Calculated properties

Formula  Space group  Theory  Result
Zr2Zn  I4/mmm  DFT (r2SCAN)  conventional cell volume (Z = 2) 122.5 Å³
MnLi2SiTe4  I-42m  DFT (PBEsol)  conventional cell volume 461.1 Å³; number of formula units Z 2; volume per atom 28.82 Å³